{"formula": "Fe3Pd4Ni", "sg": "I4/mmm", "xc": "HSE06", "remark": "doubtful: the cells may be in different spin or electronic states, so their differences needn't come from the stated change; another spin order may be lower", "total magnetic moment per formula unit [μB]": 12.11}
{"formula": "tetragonal Hf5 Hg3", "sg": "P4/mmm, No. 123", "xc": "r²SCAN", "total magnetic moment per formula unit [μB]": 0.00}
{"formula": "monoclinic O5 Pa1 Ta1", "sg": "C2/c, No. 15", "xc": "r²SCAN+rVV10", "total magnetic moment per formula unit [μB]": 0.00}
{"formula": "triclinic Al8 Ga7 Pb1 Sb16", "sg": "P1, No. 1", "xc": "HSEsol", "total magnetic moment per formula unit [μB]": 0.00}
{"formula": "tetragonal Ga1 Ni1 Pd2", "sg": "P4/mmm, No. 123", "xc": "r²SCAN+SOC", "remark": "another spin order may be lower", "total magnetic moment per formula unit [μB]": 0.74}
{"formula": "YCoPb5", "sg": "P4/mmm", "xc": "LDA", "total magnetic moment per formula unit [μB]": 0.48}
{"formula": "HfNbC", "sg": "Pmn21", "xc": "r²SCAN", "total magnetic moment per formula unit [μB]": 0.00}
{"formula": "triclinic Cu3 Nb2 O8", "sg": "P-1, No. 2", "xc": "r²SCAN+U", "total magnetic moment per formula unit [μB]": 0.00}
{"formula": "orthorhombic Fe1 Ga3 Mn2", "sg": "Cmce, No. 64", "xc": "r²SCAN", "total magnetic moment per formula unit [μB]": 0.00}
{"formula": "tetragonal Ba1 Mn2 P1 Si1", "sg": "P4/mmm, No. 123", "xc": "r²SCAN", "total magnetic moment per formula unit [μB]": 0.00}
{"formula": "Cs16K2Ti4O17", "sg": "P-1", "xc": "r²SCAN", "total magnetic moment per formula unit [μB]": 0.00}
{"formula": "Y2Co2SiC", "sg": "Immm", "xc": "r²SCAN", "total magnetic moment per formula unit [μB]": 0.00}
{"formula": "tetragonal Au2 Bi1 Pr4 Y1", "sg": "I4/mcm, No. 140", "xc": "r²SCAN+rVV10", "remark": "4f moments left out", "total magnetic moment per formula unit [μB]": 0.00}
{"formula": "monoclinic As3 In2 K2", "sg": "C2/m, No. 12", "xc": "r²SCAN", "total magnetic moment per formula unit [μB]": 0.00}
{"formula": "monoclinic Fe1 Se5 Te1 V2", "sg": "Cm, No. 8", "xc": "r²SCAN+rVV10", "remark": "doubtful; another spin order may be lower", "total magnetic moment per formula unit [μB]": 1.89}
{"formula": "cubic Al3 Si1", "sg": "Pm-3m, No. 221", "xc": "r²SCAN", "total magnetic moment per formula unit [μB]": 0.00}